{"formula": "RhAg₄ intermetallic", "sg": "No. 87", "case": "+2.4% uniaxial strain along [001]", "xc": "DFT (r2SCAN)", "min. optical phonon freq. at Γ (imag. as negative) [cm^-1]": 106.2}
{"formula": "K2Li2P2O7", "sg": "C2/c", "xc": "DFT (r2SCAN)", "electron DOS mass m_de [m_e]": 0.57, "CB effective density of states at 300 K [cm⁻³]": 1.1e+19, "energy separation to the next conduction band [eV]": 0.68, "effective mass of holes [m_e]": 6.1, "hole density-of-states effective mass [m_e]": 5.7, "VB effective density of states at 300 K [cm⁻³]": 3.5e+20}
{"formula": "hexagonal tungsten diboride (0001) deposited on hexagonal lanthanum(0001)", "xc": "r²SCAN+rVV10", "W_sep [J m⁻²]": 3.52, "shortest distance across the interface [angstrom]": 2.61, "ΔΦ (WB₂ relative to La) [eV]": 2.98}
{"formula": "potassium silver neptunium bromide (KAg₂NpBr₈)", "sg": "No. 2", "case": "237Np Mössbauer resonance", "xc": "DFT (r2SCAN)", "Np isomer shift δ (vs. NpAl₂) [mm/s]": -2}
{"formula": "calcium bismuth palladium oxide (CaBi₂PdO₆)", "sg": "No. 146", "case": "electron transport", "xc": "r²SCAN with spin–orbit coupling", "remark": "The undoped crystal's own electrons and holes change the coefficient by 10 μV/K or more up to 10¹⁸ per cm³ at 900 K, and the second set's often at heavier doping and lower temperature too. Those values hang on the gap, and on giving electrons and holes the same relaxation time. r2SCAN usually makes a gap too narrow. HSE06 gives these bands a gap of 2.23 eV", "S (900 K, doping 1e+18 cm⁻³) [μV/K]": -720, "S (900 K, doping 1e+19 cm⁻³) [μV/K]": -541, "S (900 K, doping 1e+20 cm⁻³) [μV/K]": -344, "S (900 K, doping 1e+21 cm⁻³) [μV/K]": -153}
{"formula": "BaCaPt4", "sg": "F-43m", "xc": "DFT (r2SCAN)", "ΔH_f [eV per atom]": -0.89}
{"formula": "strontium technetium oxide (Sr₃Tc₂O₇)", "sg": "No. 139", "xc": "DFT (r2SCAN)", "E_above_hull [meV per atom]": 0.0, "E_coh [eV per atom]": 5.69, "ρ_calc [g/cm^3]": 5.92}
{"formula": "gold hafnium nitride (AuHfN)", "sg": "No. 59", "xc": "DFT (r2SCAN)", "density of states at the Fermi energy [per eV per atom]": 0.15}
{"formula": "cuprite red copper oxide", "case": "defect pair of interstitial hydrogen and substitutional magnesium on the copper site", "xc": "hybrid DFT (HSE06)", "remark": "the host may rearrange around Mg_Cu–H_i(0); the host may rearrange around Mg_Cu(-1); the host may rearrange around H_i(-1)", "complex binding energy (E_F at the CBM, > 0 is attractive) [eV]": 1.35}
{"formula": "C₆H₁₂Li₂O₁₂S₂", "sg": "No. 2", "xc": "r²SCAN+rVV10", "F_vib including zero-point energy at 50 K [meV per atom]": 181, "F_vib including zero-point energy at 100 K [meV per atom]": 180, "F_vib including zero-point energy at 200 K [meV per atom]": 175, "F_vib including zero-point energy at 298 K [meV per atom]": 165, "F_vib including zero-point energy at 600 K [meV per atom]": 111, "F_vib including zero-point energy at 1000 K [meV per atom]": -3}
{"formula": "SiIBr₂", "sg": "No. 12", "xc": "GLLB-SC", "harmonic mean of the directional hole effective masses [m_e]": 1.941}
{"formula": "lanthanum cobalt rhodium nitride (La₂CoRhN)", "sg": "No. 123", "xc": "DFT (r2SCAN)", "electric field gradient (EFG) V_zz at lanthanum nuclei [×10²¹ V/m²]": -25.7, "La-site field-gradient asymmetry parameter": 0.14, "magnitude of e²qQ/h at the La site [MHz]": 128, "highest NQR transition frequency for La [MHz]": 27.4, "electric field gradient (EFG) V_zz at cobalt nuclei [×10²¹ V/m²]": -11.4, "Co-site field-gradient asymmetry parameter": 0.00}